DFT results

formula; space group; system; functional; remark; result
CsBeBr3; #36; -; DSH; -; "computed widest DOS gap near the Fermi level EF 7.533 eV; computed HOMO-LUMO energy gap ΔEHL 7.533 eV"
Y2Cu2O5; #62; Li atom occupying a Cu lattice site (LiCu) (4-fold site), substitution level 1/8; HSE06; doubtful: a hybrid seldom loses a moment, so this one has probably kept a false state from its start; "computed widest DOS gap near the Fermi level EF 1.649 eV; computed HOMO-LUMO energy gap ΔEHL 1.649 eV; total spin magnetic moment of the cell 0.000 μ_B; highest spin moment of any atom 0.696 μ_B"
clinopyroxene NaInGe2O6; -; -; HSE06; -; "computed widest DOS gap near the Fermi level EF 4.393 eV; computed HOMO-LUMO energy gap ΔEHL 4.393 eV"
Ca4AsBiO; #107; N atom occupying an O lattice site (NO), substitution level 1/5; optPBE-vdW; -; "computed widest DOS gap near the Fermi level EF 1.106 eV; computed HOMO-LUMO energy gap ΔEHL 0.000 eV"